DFT results

Calculations on In incorporated on the Zr sublattice in monoclinic O2Zr (P21/c, monoclinic) with PBE0 (remark: the host may rearrange around In_Zr(+1)) yield a transition level ε(0/1+) measured from the VBM of 0.80 eV. Calculations on interstitial O in LuBiO3 (C2/c) with r2SCAN with HSE06 band edges yield a transition level ε(0/2+) measured from the VBM of 0.83 eV, a transition level ε(0/2+) measured down from the CBM of 3.27 eV, a transition level ε(2-/0) measured from the VBM of 1.75 eV and a transition level ε(2-/0) measured down from the CBM of 2.35 eV. Calculations on a Lu interstitial in M'-type LuO4Ta with r2SCAN with HSE06 band edges yield a transition level ε(2+/3+) measured from the VBM of 4.09 eV and a transition level ε(2+/3+) measured down from the CBM of 1.66 eV. Calculations on Al incorporated on the Zr sublattice in wurtsalt N2ZnZr with r2SCAN with HSE06 band edges yield a transition level ε(1-/0) measured from the VBM of 0.01 eV and a transition level ε(1-/0) measured down from the CBM of 3.20 eV. Calculations on a complex of Mg incorporated on the Hf sublattice and W incorporated on the Hf sublattice in ordered Hf0.5Zr0.5O2 (Pc, monoclinic) (long-range-ordered alloy) with r2SCAN meta-GGA (remark: some electrons of Mg_Hf–W_Hf(-5) may be the host's own; Mg_Hf–W_Hf(-5) may not be converged) yield a transition level ε(5-/3-) measured from the VBM of 4.40 eV. With HSE06 hybrid DFT, we obtain for a H interstitial defect in BaCa5Te6 (C2/m, monoclinic) a transition level ε(1-/1+) measured from the VBM of 1.14 eV and a transition level ε(1-/1+) measured down from the CBM of 1.12 eV. Calculations on Al on Zn's site in Ag2ZnSnS4 (I-4) with DD-RSH-CAM yield a transition level ε(0/1+) measured from the VBM of 2.10 eV and a transition level ε(0/1+) measured down from the CBM of 0.03 eV. With HSE06 hybrid DFT, we obtain for As on Si's site in coesite (SiO2) (C2/c) (site 8f at 0.22 0.41 0.46) (remark: further charges may be stable) a transition level ε(1-/1+) measured from the VBM of 4.33 eV and a transition level ε(1-/1+) measured down from the CBM of 3.38 eV. With r2SCAN meta-GGA, we obtain for C incorporated on the Ga sublattice in GaN a transition level ε(1+/2+) measured from the VBM of -0.27 eV. With DD-RSH-CAM, we obtain for Mg on Y's site in Y2S3 (Pnma) (site 4c at 0.01 0.25 0.19) a transition level ε(1-/1+) measured from the VBM of 0.66 eV and a transition level ε(1-/1+) measured down from the CBM of 1.00 eV. Calculations on Li incorporated on the Sr sublattice in H6MgSr2 (P-3m1, trigonal) with HSE06 hybrid DFT yield a transition level ε(1-/1+) measured from the VBM of 1.38 eV and a transition level ε(1-/1+) measured down from the CBM of 2.34 eV. Calculations on K incorporated on the Ba sublattice in β-BaCu4S3 with r2SCAN with HSE06 band edges (remark: The perfect crystal gains by a distortion that a defect or a carrier set off in another calculation, so it is probably unstable at 0 K, and these numbers are for the undistorted form) yield a transition level ε(1-/0) measured from the VBM of 0.01 eV and a transition level ε(1-/0) measured down from the CBM of 0.87 eV. With HSE06 hybrid DFT, we obtain for F incorporated on the O sublattice in InLiMo3O8 (P3m1, trigonal) (3d site at (0.16, 0.84, 0.78)) (remark: further charges may be stable) a transition level ε(0/1+) measured from the VBM of 2.11 eV and a transition level ε(0/1+) measured down from the CBM of 0.58 eV. With r2SCAN+rVV10 with HSE06 band edges, we obtain for Ce incorporated on the In sublattice in CuAu-type In0.5Ga0.5As a transition level ε(0/1+) measured from the VBM of 0.06 eV and a transition level ε(0/1+) measured down from the CBM of 0.64 eV. With HSE06 hybrid DFT, we obtain for N incorporated on the O sublattice in Hf3O8Sr2 (C2/m, monoclinic) (Wyckoff 4i, at 0.1 0 0.41 in direct coordinates) a transition level ε(2+/3+) measured from the VBM of 0.41 eV, a transition level ε(2+/3+) measured down from the CBM of 5.55 eV, a transition level ε(0/2+) measured from the VBM of 1.40 eV, a transition level ε(0/2+) measured down from the CBM of 4.55 eV, a transition level ε(1-/0) measured from the VBM of 2.09 eV and a transition level ε(1-/0) measured down from the CBM of 3.86 eV. Calculations on a vacant Tl site in GeLaSe4Tl (Pbca, orthorhombic) with DD-RSH-CAM (remark: further charges may be stable) yield a transition level ε(1-/0) measured from the VBM of 0.06 eV and a transition level ε(1-/0) measured down from the CBM of 2.16 eV.